We ran r2SCAN on SnHf$_4$C$_2$S (P$\bar{6}$m2, no. 187) and found that its resistivity–mean free path product along the worst axis is 39.8 ×10⁻¹⁶ Ω m². We ran r2SCAN on ordered Mg$_{0.5}$Zn$_{0.5}$Pt (P4/mmm, no. 123) and found that its Pt 5d partial density of states at the Fermi level per eV per Pt atom is 0.15 and its Zn 3d partial density of states at the Fermi level per eV per Zn atom is 0.008. When half-Heusler NiErSb (F$\bar{4}$3m, no. 216) is calculated with HSE06, the σ/τ at zero doping and T = 300 K is 0.0017 ×10¹⁸ per Ω m s, the σ/τ at zero doping and T = 600 K is 0.26 ×10¹⁸ per Ω m s and the σ/τ at zero doping and T = 900 K is 1.7 ×10¹⁸ per Ω m s. We ran r2SCAN+SOC on ZnRuCoTi (P4mm, no. 99) and found that its Ti orbital magnetic moment (spin quantization axis along c) is -0.003 μ_B, its Co orbital magnetic moment (spin quantization axis along c) is 0.045 μ_B, its Ru orbital magnetic moment (spin quantization axis along c) is 0.001 μ_B and its Co orbital moment for magnetization along the a axis is 0.055 μ_B. We ran r2SCAN+D3(BJ) on PbBaI (R$\bar{3}$m, no. 166) (+1% [11$\bar{2}$0] uniaxial strain) and found that its strain-induced change in total energy is 0.322 meV atom⁻¹ and its uniaxial stress σ (positive in tension) is 0.236 GPa. When SiSn (Sn fraction 0.03125)/SiGe (Ge fraction 0.3125), pseudomorphic on Si(001) is calculated with HSE06+SOC, the conduction band step from Si$_{0.96875}$Sn$_{0.03125}$ to Si$_{0.6875}$Ge$_{0.3125}$ is 0.112 eV, the valence band step from Si$_{0.6875}$Ge$_{0.3125}$ to Si$_{0.96875}$Sn$_{0.03125}$ is -0.187 eV, the computed band gap of Si$_{0.96875}$Sn$_{0.03125}$ is 0.971 eV and the computed band gap of Si$_{0.6875}$Ge$_{0.3125}$ is 0.896 eV. We ran r2SCAN with HSE06 band edges on substitutional vanadium on the titanium site in monoclinic bismuth titanate (2a position with (x, y, z) = (0.58, 0.25, 0.36)) and found that its photoluminescence linewidth at 300 K for recombination of a valence-band hole with the defect in charge state 0 is 0.60 eV. We ran r2SCAN on CsAuF$_6$ (cesium hexafluoroaurate) (R$\bar{3}$, no. 148) and found that its second-order elastic constant C$_{15}$ is -0.6 GPa. We ran r2SCAN on ordered CdAl$_{0.5}$In$_{1.5}$S$_4$ (R$\bar{3}$m, no. 166) (remark: doubtful) and found that its hole effective mass m$_h$* harmonically averaged over directions is 1.238 m0. We ran r2SCAN on rock-salt ZrC (Fm-3m) and found that its one-dimensional rms displacement of Zr atoms at 0 K is 0.030 Å and its one-dimensional rms displacement of C atoms at 0 K is 0.053 Å. When Fe5Al3 (Im-3m) (-1% biaxial strain in the (001) plane) is calculated with PBEsol+SOC, the computed electronic band gap is 0.00 eV. We ran r2SCAN on MnCo2Pt8 (C2/m) and found that its magnetization is 0.77 T and its spin polarisation at the Fermi level is -13 %. When an Y$_3$Al$_5$O$_{12}$(110)/TiPtGe(110) heterostructure is calculated with r2SCAN+rVV10 with HSE06 band edges, the valence band step from TiPtGe to Y$_3$Al$_5$O$_{12}$ is -3.91 eV and the conduction band step from TiPtGe to Y$_3$Al$_5$O$_{12}$ is 0.83 eV. When Li$_6$FeV$_3$P$_6$O$_{24}$ (P1, no. 1) is calculated with r2SCAN+U, the average Bader charge of Li is 0.92 e, the average Bader charge of Fe is 2.06 e, the average Bader charge of V is 2.07 e, the average Bader charge of P is 3.89 e and the average Bader charge of O is -1.55 e. When the (001) surface of Zr$_3$Ba$_4$O$_{10}$ (I4/mmm, no. 139) (O-terminated, with Ba beneath) is calculated with r2SCAN, the outward relaxation of surface O atoms relative to the slab center is -0.03 Å. When Ga$_4$Sr$_2$BaO$_9$ (R32, no. 155) is calculated with PBEsol, the density is 6.262 g/cm³, the avg. NN distance r$_{NN}$ is 2.082 Å, the cell parameter a is 5.482 Å, the cell length c is 22.48 Å and the mean Ga-site bond distance (CN = 6) is 2.012 Å. When MoKCs$_2$F$_6$ (Fm$\bar{3}$m, no. 225) is calculated with r2SCAN+U, the Cs 5p orbital occupancy per atom is 6.0, the Cs 5p-band center vs. VBM (occupied states) is -7.56 eV, the K 3p orbital occupancy per atom is 6.0, the K 3p-band center vs. VBM (occupied states) is -12.15 eV, the Mo 4d orbital occupancy per atom is 3.9 and the Mo 4d-band center vs. VBM (occupied states) is -2.38 eV. We ran r2SCAN on Zr4Rh (I4/m) and found that its CIE 1976 lightness is 81, its redness (a*) is 0.00, its b* is 5 and its C* value in CIELAB color space is 5. We ran SevenNet-0+D3(BJ) (machine-learned potential) on Ag$_2$MnMgCs$_2$S$_4$ (C222, no. 21) and found that its compression modulus is 22 GPa. When AlCaGeF (P4/nmm, no. 129) is calculated with r2SCAN, the ab-plane effective electron mass is 0.19 m0 and the m$_e$*[001] is 4.0 m0. We ran r2SCAN on SrHg2F8 (I-4) and found that its largest site-resolved magnetic moment is 0.32 μ_B, its magnetization is 0.00 T and its energy gain of the FM state over the most stable alternative spin configuration is -3 meV per magnetic atom. We ran r2SCAN on RhTa$_2$Si$_2$ (C2/m, no. 12) and found that its imaginary part of the dielectric constant due to interband transitions at 3 eV is 18 and its imaginary part of the dielectric constant due to interband transitions at 5 eV is 11. We ran r2SCAN+U+rVV10 on CoS$_2$O$_6$F$_2$ (cobalt(II) fluorosulfate) (P$\bar{3}$, no. 147) (at T = 300 K) and found that its frequency below which phonons contribute 50% of κ$_L$ is 54 cm⁻¹ and its frequency below which phonons contribute 90% of κ$_L$ is 176 cm⁻¹. We ran r2SCAN on InAuEr (P$\bar{6}$2m, no. 189) and found that its second-order elastic constant C$_{11}$ is 163 GPa, its second-order elastic constant C$_{12}$ is 58.8 GPa, its second-order elastic constant C$_{13}$ is 86.0 GPa, its second-order elastic constant C$_{33}$ is 102 GPa and its second-order elastic constant C$_{44}$ is 66.1 GPa.